Simulation summary

Q: What does r²SCAN give for orthorhombic SrCaSn$_2$O$_6$ [Pmc2$_1$, orthorhombic]?
A: The average Bader charge of Sr is 1.61 e, the average Bader charge of Ca is 1.62 e, the average Bader charge of Sn is 2.57 e and the average Bader charge of O is -1.40 e.